Compound; Symmetry; Theory; Result
rhombohedral intermetallic Mg2PtZn3; R-3m; r2SCAN; "interband ε2 (3 eV) 11; interband ε2 (5 eV) 5.6"
Ta6O13; C2/m; r2SCAN; "interband ε2 (3 eV) 2.1; interband ε2 (5 eV) 2.1"
Ti3NbIn2; P-3m1; r2SCAN; "interband ε2 (3 eV) 13; interband ε2 (5 eV) 9.5"
tetragonal intermetallic YbGa4; I4/mmm; r2SCAN; "interband ε2 (3 eV) 27; interband ε2 (5 eV) 5.8"
hexagonal zirconium indium tin carbide Zr4InSnC2; P-6m2; r2SCAN; "interband ε2 (3 eV) 13; interband ε2 (5 eV) 12"
monoclinic intermetallic Fe2Ni3; C2/m; r2SCAN; "interband ε2 (0.5 eV) 42; interband ε2 (0.75 eV) 29; interband ε2 (1 eV) 29; interband ε2 (1.25 eV) 23; interband ε2 (1.5 eV) 28; interband ε2 (2 eV) 28"
rhombohedral intermetallic Sc3Rh4Sn; R-3m; r2SCAN; "interband ε2 (3 eV) 8.6; interband ε2 (5 eV) 14"
monoclinic lanthanum rhodium platinum bromide La4RhPtBr2; P2/m; r2SCAN+rVV10; "interband ε2 (0.5 eV) 27; interband ε2 (0.75 eV) 24; interband ε2 (1 eV) 18; interband ε2 (1.25 eV) 11; interband ε2 (1.5 eV) 13; interband ε2 (2 eV) 6.1"
orthorhombic intermetallic SrGa2Sn4; Cmmm; r2SCAN; "interband ε2 (0.5 eV) 52; interband ε2 (0.75 eV) 50; interband ε2 (1 eV) 41; interband ε2 (1.25 eV) 41; interband ε2 (1.5 eV) 39; interband ε2 (2 eV) 29"
Sc3SnN; Cmmm; r2SCAN; "interband ε2 (3 eV) 11; interband ε2 (5 eV) 9.6"
tetragonal intermetallic VNi2Al5; I4/mmm; r2SCAN; "interband ε2 (3 eV) 15; interband ε2 (5 eV) 13"
Ti2Mn3Co; R-3m; r2SCAN; "interband ε2 (0.5 eV) 73; interband ε2 (0.75 eV) 61; interband ε2 (1 eV) 38; interband ε2 (1.25 eV) 27; interband ε2 (1.5 eV) 25; interband ε2 (2 eV) 24"
orthorhombic intermetallic SrMg6Ag6; Immm; r2SCAN; "interband ε2 (3 eV) 3.6; interband ε2 (5 eV) 3.1"
tetragonal intermetallic PdAgAuSn2; P4/nmm; r2SCAN; "interband ε2 (0.5 eV) 113; interband ε2 (0.75 eV) 76; interband ε2 (1 eV) 53; interband ε2 (1.25 eV) 42; interband ε2 (1.5 eV) 35; interband ε2 (2 eV) 24"
Nb8C3N2; C2/m; r2SCAN; "interband ε2 (3 eV) 18; interband ε2 (5 eV) 12"
tetragonal intermetallic V4W4Cr; I4/mmm; r2SCAN; "interband ε2 (0.5 eV) 62; interband ε2 (0.75 eV) 44; interband ε2 (1 eV) 33; interband ε2 (1.25 eV) 29; interband ε2 (1.5 eV) 29; interband ε2 (2 eV) 25"
orthorhombic intermetallic LaPt2Au10; Fmmm; r2SCAN; "interband ε2 (3 eV) 12; interband ε2 (5 eV) 6.0"
hexagonal intermetallic Ag3Zn4; P6_3/m; r2SCAN; "interband ε2 (3 eV) 14; interband ε2 (5 eV) 3.2"
SnIr2Te6; C2/m; r2SCAN+rVV10; "interband ε2 (0.5 eV) 20; interband ε2 (0.75 eV) 19; interband ε2 (1 eV) 20; interband ε2 (1.25 eV) 17; interband ε2 (1.5 eV) 16; interband ε2 (2 eV) 17"
rhombohedral intermetallic Mg4Pt5Sn6; R3m; r2SCAN; "interband ε2 (3 eV) 7.3; interband ε2 (5 eV) 6.7"
tetragonal intermetallic FeNiPt6; P4/mmm; r2SCAN; "interband ε2 (3 eV) 13; interband ε2 (5 eV) 5.1"
monoclinic intermetallic TiIr2; C2/m; r2SCAN; "interband ε2 (0.5 eV) 52; interband ε2 (0.75 eV) 45; interband ε2 (1 eV) 39; interband ε2 (1.25 eV) 38; interband ε2 (1.5 eV) 37; interband ε2 (2 eV) 34"
YCuZn4; Pmma; r2SCAN; "interband ε2 (0.5 eV) 79; interband ε2 (0.75 eV) 43; interband ε2 (1 eV) 29; interband ε2 (1.25 eV) 22; interband ε2 (1.5 eV) 21; interband ε2 (2 eV) 23"
cubic Yb4As3; -; r2SCAN; "interband ε2 (0.5 eV) 2.9; interband ε2 (0.75 eV) 0.53; interband ε2 (1 eV) 3.4; interband ε2 (1.25 eV) 9.4; interband ε2 (1.5 eV) 16; interband ε2 (2 eV) 6.6"
BaIrZn3; P4/nmm; r2SCAN; "interband ε2 (3 eV) 8.0; interband ε2 (5 eV) 8.2"
orthorhombic intermetallic Y3Rh4Sn4; Immm; r2SCAN; "interband ε2 (0.5 eV) 59; interband ε2 (0.75 eV) 43; interband ε2 (1 eV) 41; interband ε2 (1.25 eV) 25; interband ε2 (1.5 eV) 18; interband ε2 (2 eV) 14"
tetragonal Ca2Ir4GeP3; P-4m2; r2SCAN; "interband ε2 (0.5 eV) 40; interband ε2 (0.75 eV) 39; interband ε2 (1 eV) 42; interband ε2 (1.25 eV) 35; interband ε2 (1.5 eV) 22; interband ε2 (2 eV) 14"
CaY2Mg3; P4/mmm; r2SCAN; "interband ε2 (3 eV) 8.6; interband ε2 (5 eV) 4.8"
Cu3HfS4; Amm2; r2SCAN; "interband ε2 (3 eV) 8.6; interband ε2 (5 eV) 6.5"
orthorhombic intermetallic Pd3Pt3Cu2; Pmmm; r2SCAN; "interband ε2 (0.5 eV) 92; interband ε2 (0.75 eV) 69; interband ε2 (1 eV) 39; interband ε2 (1.25 eV) 34; interband ε2 (1.5 eV) 28; interband ε2 (2 eV) 19"
monoclinic intermetallic Pt8Cu2Sn; C2/m; r2SCAN; "interband ε2 (0.5 eV) 108; interband ε2 (0.75 eV) 83; interband ε2 (1 eV) 61; interband ε2 (1.25 eV) 51; interband ε2 (1.5 eV) 43; interband ε2 (2 eV) 25"
triclinic TeSeF; P-1; r2SCAN+rVV10; "interband ε2 (0.5 eV) 25; interband ε2 (0.75 eV) 14; interband ε2 (1 eV) 10; interband ε2 (1.25 eV) 10; interband ε2 (1.5 eV) 7.0; interband ε2 (2 eV) 7.2"